Calculated properties

crystal & space group & system & theory & remark & result & measured \\
\hline
Ga2SbSe & P4/mmm & - & r2SCAN+rVV10 & - & G-modulus 40 GPa; E-modulus 101 GPa & - \\
rock-salt MgS & Fm-3m & - & PBEsol & - & formation energy from the elements -1.49 eV/atom & formation enthalpy -1.793 eV/atom (298.15 K) \\
TiNiSi-type LaPtSn & - & - & r2SCAN & - & √⟨u_a²⟩ of Sn at 298 K 0.096 Å; root-mean-square displacement of tin atoms along b at 298 K 0.082 Å; root-mean-square displacement of tin along the c axis at 298 K 0.084 Å & - \\
AsCNb2 MAX phase & P63/mmc & - & r2SCANh & - & elastic constant C33 399 GPa; elastic constant C44 181 GPa; elastic constant C66 126 GPa & - \\
bilayer SiAs & - & - & r2SCAN+rVV10 & - & reversible work of separation per unit interface area 0.253 J m⁻²; interfacial shear stiffness 18.1 GPa/nm; spacing between the closest atomic planes of the two layers 2.296 Å & - \\
ordered CuGa0.4Al0.6O2 & R-3m & - & r2SCAN & - & static dielectric constant 9.4 & - \\
Sc3Sn & P63/mmc & - & r2SCAN & - & atomic volume 22.8 Å³/atom & - \\
Ca3ScSn12 & P4/mmm & - & r2SCAN & - & formation energy from the elements -0.33 eV/atom & - \\
BaLa2N6Ta2 & I4/mmm & - & r2SCAN & - & Ba 5d partial density of states at the Fermi level per eV per Ba atom 0.093; La 5d partial density of states at the Fermi level per eV per La atom 0.013; La 4f partial density of states at the Fermi level per eV per La atom 0.007; Ta 5d partial density of states at the Fermi level per eV per Ta atom 0.012; N 2p partial density of states at the Fermi level per eV per N atom 0.040 & - \\
ordered SrPd2As0.5P1.5 & P-4m2 & - & r2SCAN & - & maximum ρλ over the transport axes 45.9 ×10⁻¹⁶ Ω m² & - \\
AsGa2In2N3 & R3m & (11-20) facet, 3.5 Å slab & r2SCAN+D3(BJ)-ATM & - & calculated band gap Eg 1.95 eV & - \\
Ba3MgZn8 & P3m1 & - & r2SCAN & elastically unstable & elastic tensor component C11 31.5 GPa; elastic tensor component C12 18.0 GPa; elastic tensor component C13 20.3 GPa; elastic tensor component C33 92.2 GPa; elastic tensor component C44 -5.5 GPa; elastic tensor component C14 -7.6 GPa & - \\